| Formula | Space group | Method | Result |
|---|---|---|---|
| BaHgS2 | Pmc2_1, no. 26 | revTPSS | cell volume 450.4 Å³; number of atoms in the cell 16; volume per atom 28.15 Å³ |
| RuRh2B3 | P6_3/mmc, no. 194 | r2SCAN meta-GGA | volume of the conventional unit cell 121.7 Å³; number of formula units Z 2 |
| Pb2CO3Br2 | P4/mbm | PET-MAD-S 1.6 (machine-learned potential) | unit-cell volume 642.8 Å³; number of formula units Z 4 |
| Ni2InGe | Fm-3m, no. 225 | PET-OMat-S (machine-learned potential) | unit-cell volume (16 atoms) 229.8 Å³ |
| Zn4In3GaAs4Te4 | P1 | r2SCAN+rVV10 | cell volume V (16 atoms) 438.6 Å³ |
| CdCl2-type nickel dichloride | - | rev-vdW-DF2 | unit cell volume (hexagonal axes) 174.7 Å³; number of formula units Z 3 |
| In5GaAs6 | Cm, no. 8 | PET-MAD-S 1.6 (machine-learned potential) | unit cell volume (Z = 2) 658.3 Å³ |
| solongoite Ca2[B3O4(OH)4]Cl | - | r2SCAN meta-GGA | unit cell volume (72 atoms) 720.7 Å³ |
| Zr4TaC3N2 | R-3m, no. 166 | SG4 | volume of the unit cell (hexagonal axes, 30 atoms) 358.8 Å³ |
| K2InNpCl6 | C2/m, no. 12 | r2SCAN+U | cell volume V (Z = 2) 686.8 Å³ |
| Y3NiAl5 | P-62m, no. 189 | r2SCAN meta-GGA | volume of the conventional unit cell 180.3 Å³; number of atoms in the cell 9 |
| Ti13O22 | P-1 | r2SCAN+U | unit cell volume (70 atoms) 832.3 Å³ |
| Ru2PtNi | Pmm2 | DFT (PBEsol) | cell volume 52.35 Å³; number of formula units Z 1 |
| Ca8ZnCd3Si4 | Pm-3m | r2SCAN meta-GGA | cell volume V 393.8 Å³; number of formula units Z 1; volume per atom 24.61 Å³ |
| Sr16Al24AsO48Se3 | F-43m, no. 216 | r2SCAN meta-GGA | volume of the unit cell 6492 Å³; number of atoms in the cell 368 |
| KAl2TaO6 | P4mm, no. 99 | MACE-MPA-0 (machine-learned potential) | cell volume V 118.9 Å³; number of formula units Z 1 |